Rb2AgVS4 [Fddd]; revPBE; conventional cell volume 2066 Å³; number of formula units Z 8
OsSbP [P2$_{1}$/c, no. 14]; r2SCAN; conventional cell volume 216.5 Å³; number of formula units Z 4
ThPb [I4$_{1}$/amd, no. 141]; r2SCAN; conventional cell volume (Z = 4) 246.2 Å³
MgCd5Te6 [C222]; PET-OMAD-S (machine-learned potential); conventional cell volume (24 atoms) 818.6 Å³
InAl$_{7}$N$_{5}$As$_{2}$P [Pm, no. 6]; r2SCAN; conventional cell volume (Z = 1) 235.9 Å³
KRbCd$_{2}$F$_{6}$ [Fm$\bar{3}$m, no. 225]; PBEsol; conventional cell volume 686.0 Å³; number of formula units Z 4
SnTa$_{2}$O$_{6}$ [C2/c, no. 15]; r2SCAN; conventional cell volume (36 atoms) 466.9 Å³; volume per atom 12.97 Å³
copper; PBE (remark: doubtful); conventional cell volume (4 atoms) 47.59 Å³
CaSc4O6 [C2/m]; r2SCAN; conventional cell volume (44 atoms) 508.2 Å³
TeSiO4 [Cmmm]; PBEsol; conventional cell volume (12 atoms) 131.4 Å³
Mn$_{3}$Al [Pm$\bar{3}$m, no. 221]; PBEsol; conventional cell volume 46.37 Å³; number of formula units Z 1
spinel cadmium thiochromite; vdW-DF2; conventional cell volume 1180 Å³; number of formula units Z 8
PdTi$_{7}$Si$_{16}$O$_{48}$ [P1, no. 1]; r2SCANh; conventional cell volume 836.6 Å³; number of atoms in the cell 72
Cd$_{6}$S$_{5}$Se [P3m1, no. 156]; OFR2; conventional cell volume 305.6 Å³; number of formula units Z 1
Y2Zn3Al [Cm]; r2SCAN; conventional cell volume (Z = 2) 240.5 Å³
Cd2MgZn7Te10 [Pm]; PBEsol; conventional cell volume 593.6 Å³; number of formula units Z 1
AlPd$_{3}$ [Pm$\bar{3}$m, no. 221]; PBEsol; conventional cell volume 57.05 Å³; number of formula units Z 1; volume per atom 14.26 Å³
MgAl$_{3}$GeN$_{5}$ [P2$_{1}$, no. 4]; r2SCAN; conventional cell volume 436.0 Å³; number of formula units Z 4; volume per atom 10.90 Å³
2H-zinc monoselenide; PET-OMat-S (machine-learned potential); conventional cell volume (4 atoms) 94.59 Å³
Li$_{2}$AlGa$_{2}$As [P3m1, no. 156]; PBEsol; conventional cell volume 105.8 Å³; number of atoms in the cell 6; volume per atom 17.64 Å³
α-silver(II) sulphate [C2/c, no. 15]; r2SCAN+rVV10; conventional cell volume 1209 Å³; number of atoms in the cell 96
C9H8BrNS [P-1]; HSE06+D3 (remark: doubtful: the cell's symmetry or starting geometry may have kept it from a lower structure); conventional cell volume 470.1 Å³; number of formula units Z 2; volume per atom 11.75 Å³
Sn$_{2}$GeSiO$_{8}$ [C2, no. 5]; MACE-MPA-0 (machine-learned potential); conventional cell volume 436.4 Å³; number of formula units Z 2
Ca2Pd4Al3 [Cmce]; r2SCAN; conventional cell volume (Z = 4) 648.4 Å³; volume per atom 18.01 Å³